Simulation summary

When Rb$_2$PtAs$_2$ (space group No. 63) is calculated with r²SCAN and r²SCAN+rVV10, the largest ω$_{LO}$ among the polar modes is 282 cm⁻¹.
We ran DFT-r2SCAN on chalcopyrite MgSiN$_2$ (space group No. 122) and found that its largest ω$_{LO}$ among the polar modes is 1014 cm⁻¹.